First-principles data

At the r2SCAN+rVV10 level, orthorhombic Ag1 La1 S2 Sr1 Te1 [Cmcm] (remark: elastically unstable) shows an elastic constant (C44) of -9.1 GPa, an elastic constant (C55) of 22.6 GPa and an elastic constant (C66) of 27.7 GPa.
At the B1WC level, Cs2KCo3Se6 [C2/m] shows a computed smallest direct gap of 1.884 eV.
At the r2SCAN+rVV10 with HSE06 band edges level, Cmce Ba5Sb4(001) on P63/mmc BaAgP(10-10) shows a valence offset (film less substrate) of -0.41 eV and a conduction offset (film less substrate) of -0.43 eV.
At the r²SCAN level, tetragonal PbTiO3 [P4mm] (remark: signs depend on the cell's orientation) shows an electrons' part of the Pockels coefficient (r51) of 2.21 pm/V, an electrons' part of the Pockels coefficient (r13) of 2.09 pm/V and an electrons' part of the Pockels coefficient (r33) of -0.30 pm/V.
At the r²SCAN level, rhombohedral P1 S3 Sc8 Te3 [R-3m] shows a unscreened plasma energy of free electrons of 2.23 eV, a least unscreened plasma energy over polarisations of 1.08 eV, a lowest plasmon of 17.44 eV, a sunlight absorbed by an opaque piece of 53 %, a daylight through a 10 nm film of 43 % and a width of hyperbolic range of 0.00 eV.
At the r²SCAN level, hexagonal Al1 Fe6 Ge1 [P-6m2] ((0001)-layered antiferromagnetic order) shows a density of states within about 0.2 eV of the Fermi level of 0.887 states/eV per atom, a spin polarisation near the Fermi level of 0.91 %, a largest spin moment on one atom of 2.612 μB and an energy relative to the ferromagnetic start of 222.8 meV per Fe atom.
At the r²SCAN level, trigonal Cu3 Ga2 Ni4 [P-3m1] shows a resistivity times mean free path along worst axis of 25.8 ×10⁻¹⁶ Ω m².
At the r2SCAN+rVV10 level, orthorhombic Cs7 O6 Ta1 [Ibam] shows an energy above hull of 0.0 meV/atom, a cohesive energy of 4.14 eV/atom, a density of 5.27 g/cm³ and a formation energy with spin-orbit coupling of -1.936 eV/atom.
According to r²SCAN, the A15 Mo3Al (111) surface (a half layer of Al termination above 3 Mo) has an outer atoms move out from slab middle (Al) of -0.10 Å.
At the r²SCAN level, the Pd2As–GaN (10-10) interface shows an interface energy of 1.50 J/m².
According to r2SCAN+rVV10 with HSE06 band edges, Fm-3m NaCl (110) grown on P4mm PbTiO3 (100) has a valence offset (film less substrate) of -0.640 eV and a conduction offset (film less substrate) of 3.19 eV.
At the r²SCAN level, orthorhombic Be1 Zr1 [Cmcm] shows a volume of 16.2 Å³ per atom.